Formula, Theory, Remark, ΔEv (film relative to the substrate) [eV], ΔEc (film relative to the substrate) [eV]
film of cubic InP(110) on rhombohedral Ba3Nb2O8(01-12), r2SCAN+rVV10 with HSE06 band edges, -, 2.96, -1.85
"film of X1-La2SiO5(100) on tetragonal K2HgO2(101), lattice match 3", r2SCAN+rVV10 with HSE06 band edges, -, -0.178, 2.78
film of orthorhombic AlInN2(010) [wurtzite (10-10)] on α-Cr2O3(01-12), r2SCAN+rVV10 with HSE06 band edges, -, 0.251, -1.78
film of PbFCl-type NdSF(001) on cubic Ar(100), r2SCAN+rVV10 with HSE06 band edges, 4f levels left out, 4.68, -3.68
P-4m2 InGaSb2(112) [zincblende (110)] on Fm-3m HfO2(110), r2SCAN+rVV10 with HSE06 band edges, -, 3.90, -1.42
"film of tetragonal AlGaAs2(001) [zincblende (100)] on cubic GaP(100), lattice match 2", r2SCAN+rVV10, not checked against measurements, 0.23, -0.17
I-42d AgInS2(110) on I-42d ZnGeAs2(110), r2SCAN+rVV10 with HSE06 band edges, not checked against measurements, -0.99, -0.56
film of tetragonal Y2Ge2O7(100) on olivine-type Ca2GeO4(101), r2SCAN+rVV10 with HSE06 band edges, -, -0.95, -0.57
film of tetragonal Si3Ge(112) [diamond structure (110)] on tetragonal CuGaSe2(110), r2SCAN+rVV10 with dielectric-dependent hybrid r2SCAN band edges, not checked against measurements, 0.43, -0.09
film of corundum-type Mg4Nb2O9(0001) on hexagonal Sc2O2S(0001), r2SCAN+rVV10 with HSE06 band edges, -, -2.12, -0.12
I41/a CaWO4(112) on Fm-3m CaF2(111), r2SCAN+rVV10 with HSE06 band edges, -, 0.827, -3.08
"film of cubic AlP(110) on tetragonal AgAlS2(110), lattice match 2", r2SCAN+rVV10, this method missed its lab check, 0.05, -0.59
film of rhombohedral BaTiO3(11-20) on cubic ZnGa2O4(110), r2SCAN+rVV10 with HSE06 band edges, -, 0.392, -0.361
film of tetragonal BaS3(100) on cubic Mg3NF3(100), r2SCAN+rVV10 with HSE06 band edges, -, 0.37, -2.66
P-3m1 MgI2(0001) on P63/mmc InSe(0001), r2SCAN+rVV10 with HSE06 band edges, -, -1.03, 1.99
"film of tetragonal ZnGeAs2(101) on tetragonal ZnSnP2(101), lattice match 3", r2SCAN+rVV10 with dielectric-dependent hybrid r2SCAN band edges, not checked against measurements, 0.45, -0.35